{"compound": "Y2FeCrO6(10-1) surface", "space_group": "P2_1/c", "system": "terminated by O over 2 O and Y, from the bulk band edges", "method": "r²SCAN+U", "CBM depth below vacuum [eV]": 2.9}
{"compound": "CsTaB2O6(010) surface", "space_group": "Pmn2_1", "system": "terminated by O over Cs and Ta, from the bulk band edges", "method": "DFT (r2SCAN)", "CBM depth below vacuum [eV]": 1.9}
{"compound": "Cs2TlSb(010) surface", "space_group": "P2_1/m", "system": "slab thickness = 4.7 Å", "method": "DFT-PBEsol", "CBM depth below vacuum [eV]": 1.8}
{"compound": "PtSSe", "space_group": "C2/m", "system": "atomically thin sheet, number of layers: 3", "method": "BEEF-vdW", "CBM depth below vacuum [eV]": 4.9}
{"compound": "SrLaAgSeS2(010) surface", "space_group": "Cmcm", "system": "terminated by Sr over 2 S, from the bulk band edges", "method": "r²SCAN+rVV10", "CBM depth below vacuum [eV]": 1.7}
{"compound": "CdZnTeSe(01-18) surface", "space_group": "R3m", "system": "terminated by CdSe over ZnTe, from the bulk band edges", "method": "r²SCAN+rVV10", "CBM depth below vacuum [eV]": 4.5}
{"compound": "Mg4Nb2O9", "space_group": "P-3c1", "system": "(10-11) surface, ending in O (out of 3 O) over Mg (out of Mg2Nb), O (out of 3 O), 2 O (out of 3 O), MgNb (out of Mg2Nb), 2 O (out of 3 O) and Mg2Nb, from the bulk band edges", "method": "hybrid DFT (HSE06)", "CBM depth below vacuum [eV]": 2.5}
{"compound": "InGa3Se4", "system": "atomically thin sheet", "method": "vdW-DF3-opt2", "remark": "doubtful", "CBM depth below vacuum [eV]": 4.5}
{"compound": "BaCaAs2(10-10) surface", "space_group": "P-6m2", "system": "terminated by Ba over 2 As, from the bulk band edges", "method": "hybrid DFT (HSE06)", "CBM depth below vacuum [eV]": 1.4}